First-principles data

DFT (PBE) predicts that rhombohedral ClNi3PY2 in #160 has a volume of the conventional unit cell (hexagonal axes) of 370.5 Å³ and a number of atoms in the cell of 21.
r2SCAN+U gives trigonal LiCrVF6 (lithium chromium vanadium fluoride) in #163 a volume of the conventional unit cell of 191.2 Å³, a number of formula units Z of 2 and a volume per atom of 10.62 Å³.
r2SCAN+rVV10 predicts that hexagonal Ba3SrNb2O9 (barium strontium niobium oxide) in #194 has a volume of the conventional unit cell of 491.7 Å³ and a number of formula units Z of 2.
HSE06 hybrid DFT predicts that tetragonal intermetallic InZnGa6 in #123 has a volume of the conventional unit cell of 153.4 Å³ and a number of formula units Z of 1.